Calculated properties

Compound & Space group & Functional & Remark & Magnetic moment [μB per formula unit] \\
\hline
Cs$_{5}$Ag$_{2}$F$_{8}$ & C2/m & GGA-PBE & - & 1.00 \\
CsK$_{4}$Cu$_{3}$F$_{12}$ & Im$\bar{3}$ & r²SCAN & - & 2.0 \\
BaZnGaO & P4/nmm & r²SCAN & - & 0.00 \\
YGaTeO$_{6}$ & P$\bar{3}$1c & r²SCAN & - & 0.00 \\
Sr3RhPt2 & P63/mcm & r2SCAN+rVV10 & the magnetic order is undecided & 0.38 \\
cubic PbVO3 & Pm-3m & GGA-PBEsol & - & 0.35 \\
HfMnAs$_{2}$ & P$\bar{3}$m1 & r²SCAN & - & 4.1 \\
La2TbAu2As4 & Cm & r²SCAN & 4f moments left out & 0.00 \\
ZrIrCo$_{4}$ & F$\bar{4}$3m & PBEsol+SOC & another spin order may be lower & 5.87 \\
TaSi & Pnma & r²SCAN & - & 0.00 \\
TiV$_{2}$NbO$_{8}$ & C2/m & GGA-PBEsol & another spin order may be lower & 3.00 \\
MoSeO5 & Cm & r²SCAN & - & 0.00 \\
Pd$_{4}$PtSnP & Pmma & r²SCAN & - & 0.00 \\
Ce$_{2}$BiO$_{2}$ & I4/mmm & GGA-PBEsol & other calculations of this phase find no net moment & 1.03 \\
CdGeN2 & P41212 & r²SCAN & - & 0.00 \\
La$_{2}$Re$_{3}$O$_{9}$ & P6$_{3}$/m & HSE & - & 0.00 \\